[HSE06] bcc vanadium: unit cell volume = 26.12 Å³, number of atoms in the cell = 2
[r2SCAN] Ca2PtAu [Fm-3m]: unit cell volume (Z = 4) = 353.9 Å³
[PBEsol] GeSi3C3Sn [R3m]: unit cell volume (hexagonal axes, Z = 3) = 332.5 Å³
[MACE-MPA-0 (machine-learned potential)] IrPt3Si8 [Pm-3m]: unit cell volume (Z = 1) = 194.8 Å³, volume per atom = 16.23 Å³
[PET-MAD-S 1.6+D3(BJ) (machine-learned potential)] Sn3Zr2SSe9 [P3m1]: unit cell volume = 384.4 Å³, number of atoms in the cell = 15
[PBE] BaCoMnGe2 [Fdd2] (remark: doubtful): unit cell volume (Z = 8) = 836.8 Å³, volume per atom = 20.92 Å³
[r2SCAN] Co-W-Ga compound Co2WGa [Fm-3m]: unit cell volume (Z = 4) = 201.6 Å³
[PBEsol] Ga2Al2AsP3 [Pm]: unit cell volume = 167.0 Å³, number of formula units Z = 1
[r2SCAN+rVV10] CsRbBr2 (cesium rubidium bromide) [P4/mmm]: unit cell volume = 145.0 Å³, number of formula units Z = 1, volume per atom = 36.25 Å³
[LAK] AgCaCoH6 [F-43m]: unit cell volume (Z = 4) = 330.4 Å³
[HISS] Y2InSc3O6 (yttrium indium scandium oxide) [C2/m]: unit cell volume = 385.9 Å³, number of formula units Z = 2
[vdW-DF3-opt2] Li2(NH3)Te [P21/c]: unit cell volume = 387.0 Å³, number of formula units Z = 4
[r2SCAN] ThGeH [Cmcm]: unit cell volume = 207.1 Å³, number of atoms in the cell = 12
[r2SCAN] BaFeN3 (barium iron nitride) [Pmc21]: unit cell volume = 175.4 Å³, number of formula units Z = 2
[r2SCAN] CaCu6O8 (calcium copper oxide) [Fm-3m]: unit cell volume = 767.4 Å³, number of atoms in the cell = 60
[PBEsol] Pt-Ti-Al compound PtTi4Al5 [P4/m]: unit cell volume = 155.2 Å³, number of formula units Z = 1
[PET-OMAD-S (machine-learned potential)] zircon-type lutetium phosphate [I41/amd]: unit cell volume (24 atoms) = 281.0 Å³
[r2SCAN+rVV10] NiAu2F8 [C2/m]: unit cell volume = 290.7 Å³, number of atoms in the cell = 22, volume per atom = 13.21 Å³
[PW91] Li2PbSi (lithium lead silicide) [P63/mmc]: unit cell volume (8 atoms) = 183.1 Å³, volume per atom = 22.89 Å³
[PET-OMat-S (machine-learned potential)] Lu-Cu-Al compound Lu5Cu4Al [P4/mmm]: unit cell volume (10 atoms) = 198.9 Å³
[r2SCAN] Cs4CdC16 (cesium cadmium carbide) [P-3m1]: unit cell volume (21 atoms) = 518.1 Å³, volume per atom = 24.67 Å³
[r2SCAN] MgHf2C [R-3m]: unit cell volume (hexagonal axes) = 216.4 Å³, number of atoms in the cell = 12
[SevenNet-l3i5 (machine-learned potential)] Sr2TiSnO6 (strontium titanium tin oxide) [P4/mmm]: unit cell volume (Z = 1) = 130.7 Å³
[PET-OMAD-S (machine-learned potential)] SnHgSe2 (tin mercury selenide) [P4/mmm]: unit cell volume = 96.70 Å³, number of formula units Z = 1